Calculated properties

compound, symmetry, system, theory, remark, ΔE_sub [eV]
SiC, "P3m1, no. 156", "substitutional S impurity at the C site (SC) (site 2 of 5), on 1 of 20 sublattice sites", r2SCAN+D3(BJ)-ATM, "doubtful: the cell, or its vacuum, may be too small for this result", 2.56